compound & symmetry & functional & remark & result \\
\hline
HfCr3N4 & Pm-3m & PBEsol & not the ground state & cell volume (Z = 1) 76.34 Å³ \\
SnZn4KAs2 & P-6m2 & PBEsol & - & volume of the unit cell (Z = 1) 178.2 Å³ \\